Crystal; Symmetry; System; Functional; Result
ErNiSn; Pnma; (101) face, top layer Er, then ErNiSn; r2SCAN meta-GGA; work function 3.34 eV
CsKS3Zr; C2/c; niobium atom occupying a zirconium lattice site; r2SCAN+rVV10 with HSE06 band edges; "transition level above valence band (+1/0) 1.69 eV; transition level below conduction band (+1/0) 1.31 eV; transition level above valence band (0/-1) 2.55 eV; transition level below conduction band (0/-1) 0.45 eV"